First-principles data

| crystal | symmetry | system | functional | remark | result |
|---|---|---|---|---|---|
| YSc2In2N5 | I4/mmm | - | SevenNet-0 (machine-learned potential) | - | elastic stiffness coefficient c$_{44}$ 89.51 GPa; Poisson's ratio ν$_H$ in the Hill approximation 0.283; longitudinal sound speed in the polycrystalline material 6.930 km s⁻¹; aggregate shear-wave velocity V$_S$ 3.812 km s⁻¹; Debye temperature from elastic constants 540.6 K |
| LiPdIO$_6$ | P$\bar{3}$1c | - | r2SCAN meta-GGA | - | energy above hull (E$_{hull}$) 13 meV atom⁻¹; cohesive energy per atom 3.36 eV atom⁻¹; volumetric mass density 5.34 g/cc; formation energy per atom including spin-orbit coupling -0.688 eV atom⁻¹ |
| MnCoNi$_2$B$_4$ | Pm | - | DFT (PBEsol) | doubtful: the run may have ended in a false, metastable or unconverged electronic or spin state | net spin moment 0.04 Bohr magnetons per atom |
| IrSnTe4 | C2/m | - | r2SCAN meta-GGA | doubtful: it includes the strain energy of another functional's geometry | enthalpy of formation -0.24 eV atom⁻¹ |
| La2AlGe2 | C2/c | - | r2SCAN meta-GGA | - | elastic constant C$_{46}$ -5.3 GPa |
| rock-salt lead(II) selenide | Fm$\bar{3}$m | La substituting for Pb | DD-RSH-CAM | further charges may be stable | transition level ε(+/0) measured from the VBM 0.53 eV; transition level ε(+/0) measured down from the CBM 0.00 eV |
| F-43m YNiBi(110) on I-42d AgGaTe2(101) | - | - | r²SCAN+rVV10 with HSE06 band edges | - | valence-band edge of YNiBi above that of AgGaTe$_2$ 0.70 eV; conduction-band edge of YNiBi above that of AgGaTe$_2$ -0.14 eV |
| BaPt$_2$In$_2$ | I4/mmm | at 3 GPa | HISS | - | DOS within ~0.2 eV of E$_F$ 0.449 states/eV per atom |
| Tl2CdCl4 | Pbam | - | r²SCAN+rVV10 shifted to the HSE06 gap | - | refractive index for 589 nm light polarised parallel to the a-axis 2.11; refractive index n$_b$ at 589 nm 2.07; n$_c$(589 nm) 2.08 |
| La$_3$Si$_4$Sn$_2$ | C2/m | fixed La$_3$Ga$_4$Sn$_2$ cell | r2SCAN meta-GGA | - | DOS within ~0.2 eV of E$_F$ 0.525 states/eV per atom |
| C10H10N8 | P21/c | - | r2SCAN meta-GGA | - | r²SCAN bandgap excluding SOC 1.47 eV |
| In$_2$SiS$_5$ | P1 | - | r²SCAN+rVV10 | - | volumetric mass density 3.68 g/cc; E$_{compound}$ − E$_{competing}$ phases 57 meV atom⁻¹; cohesive energy per atom 3.89 eV atom⁻¹; density of states at the Fermi level 0.08 per eV per atom |
| Ca$_3$(BO$_3$)$_2$ (tricalcium diborate) | R$\bar{3}$c | (0001)-oriented surface, outermost layer BO$_3$, subsurface 3 Ca | r2SCAN meta-GGA | - | shift of the outer O atoms toward the vacuum, relative to the slab midplane -0.12 Å; shift of the outer B atoms toward the vacuum, relative to the slab midplane -0.10 Å |
| Ra$_3$Fe$_2$O$_6$ | I4/mmm | - | HSE06 hybrid DFT | - | theoretical lowest direct bandgap 3.06 eV; theoretical E$_{gap}$ with SO coupling 2.95 eV |
| NiAlGe | F-43m | (110) surface, 5.9 Å film | HSE06 hybrid DFT | - | vacuum work function 4.63 eV |
| TaI2Cl2 | Immm | F on Cl's site, in equilibrium with the phases into which the crystal would decompose | r²SCAN+rVV10 with HSE06 band edges | - | defect formation energy at the valence band maximum (q = 0) 0.09 eV |
| Nb2MoAu | P4/mmm | - | HSE06 hybrid DFT | - | wavenumber of the lowest-lying optical phonon at the Brillouin zone centre (negative if imaginary) 110.8 cm^-1 |
| Zr$_3$CoGe$_3$ | C2/m | - | r2SCAN meta-GGA | - | d$_{NN}$(Co–Ge) 2.32 Å; shortest Ge–Ge bond length 2.58 Å; d$_{NN}$(Zr–Ge) 2.72 Å |
| Cm$_2$CF$_2$ | P$\bar{3}$m1 | - | r2SCAN meta-GGA | - | size of the spin moment μ$_S$ per curium atom with spin-orbit interaction included 6.32 μB |
| SrYPt$_2$Ga$_2$ | P$\bar{3}$m1 | - | SOGGA | - | DOS within ~0.2 eV of E$_F$ 0.554 states/eV per atom |
| CoRuO4 | I41md | - | r²SCAN+U | - | EFG V$_{zz}$ (Co) -2.21 ×10²¹ V/m²; quadrupole asymmetry parameter for cobalt 0.64; absolute value of eQV_zz/h at the cobalt nucleus 22.4 MHz; highest ν$_{NQR}$(Co) 4.60 MHz; EFG V$_{zz}$ (Ru) 15.0 ×10²¹ V/m²; quadrupole asymmetry parameter for ruthenium 0.91 |
| MgFeAlO4 | P4122 | (001) surface, ending in half a plane of Mg over O, from the bulk band edges | HSE06 hybrid DFT | - | surface IP 6.59 eV |
| K$_2$AgCoF$_6$ | Immm | - | r²SCAN+U | - | energy above hull (E$_{hull}$) 12 meV atom⁻¹ |
| CrPuS$_3$ | Pnma | - | r2SCAN meta-GGA | - | orbital-resolved DOS at E$_F$ for Cr 3d (eV⁻¹ per Cr atom) 0.009; orbital-resolved DOS at E$_F$ for Pu 6d (eV⁻¹ per Pu atom) 0.022; orbital-resolved DOS at E$_F$ for Pu 5f (eV⁻¹ per Pu atom) 0.31; orbital-resolved DOS at E$_F$ for S 3p (eV⁻¹ per S atom) 0.014 |
| CaAg$_2$TiS$_4$ | I$\bar{4}$2m | - | r2SCAN meta-GGA | - | ν of the strongest IR band 411 cm^-1; intensity of the strongest IR band 1430 km/mol; total intensity of the IR-active modes 3343 km/mol; frequency of the highest polar LO mode 450 cm^-1 |
| Sr$_4$GdBiO$_8$ | P2/m | - | r2SCAN meta-GGA | - | energy above hull (E$_{hull}$) 47 meV atom⁻¹; cohesive energy per atom 5.27 eV atom⁻¹; volumetric mass density 6.27 g/cc; formation energy per atom including spin-orbit coupling -2.647 eV atom⁻¹ |
| Y$_3$AgAl$_3$Si$_2$ | P$\bar{6}$2m | - | r2SCAN meta-GGA | - | real part of the relative permittivity at 633 nm 1.4; imaginary permittivity ε″ at 633 nm 23 |
| Rb$_3$Dy$_2$TmTe$_6$ | C2/m | - | r²SCAN+rVV10 | - | b-axis hole effective mass 0.37 m0; hole effective mass along the a axis 0.37 m0; hole effective mass perpendicular to the ab plane 2.6 m0 |
| K$_7$SrGd$_2$B$_{15}$O$_{30}$ | R32 | Gd-155 Moessbauer spectrometry | r2SCAN meta-GGA | - | isomer shift δ at the Gd site referred to a source embedded in SmPd$_3$ 0.48 mm/s; Gd Mössbauer quadrupole coupling constant e²qQ -3.94 mm/s; EFG V$_{zz}$ (Gd) -8.95 ×10²¹ V/m²; quadrupole asymmetry parameter for gadolinium 0.00 |
| B$_7$As$_3$Sb$_4$ | R3 | under biaxial strain of -3.6% in the (0001) plane | DFT-LDA | - | theoretical energy band gap 0.60 eV |
| VMoN | P31m | fixed TiMoN cell | revTPSS | - | DOS within ~0.2 eV of E$_F$ 0.827 states/eV per atom |
| KTlGa$_2$Cl$_8$ | R$\bar{3}$ | - | r²SCAN+rVV10 shifted to the HSE06 gap | - | direct optical absorption onset E$_{onset}$ at 1 μm⁻¹ 6.29 eV; theoretical E$_{onset}$ − E$_g$ 0.13 eV; direct optical absorption onset E$_{onset}$ at 10 μm⁻¹ 6.53 eV; α$_{dir}$(589 nm) 0.00 per μm; ideal PCE at 0.5 μm absorber thickness (direct transitions only) 0.0 % |